DFT results

Crystal & Space group & System & Method & Remark & Result \\
\hline
4H-SiC & - & interstitial B (B$_{i}$) diffusion, q = +3 & HSE06 & this method missed its lab check & E$_m$ in the (0 0 1) plane 1.50 eV \\
rutile TiO$_2$ & - & interstitial N (N$_{i}$) diffusion, q = +3 & CCSD(T) embedded in RPA+ & this method missed its lab check & activation energy for 3D migration 1.00 eV \\
hexagonal La$_2$O$_3$ & P$\bar{3}$m1 & migration of the N$_{O}$–Vac$_{O}$ pair, q = -1 & HSE06 & At the highest saddle the closed shell isn't the lowest electronic state & E$_m$ in the (0 0 1) plane 2.01 eV; highest saddle-point energy for solute jumps 2.01 eV \\
HfO2 & - & Hf migration by the vacancy mechanism, monoclinic, charge -4 & r²SCAN & not checked against measurements & activation energy for one nearest-neighbor hop (3.31 Å) 2.22 eV \\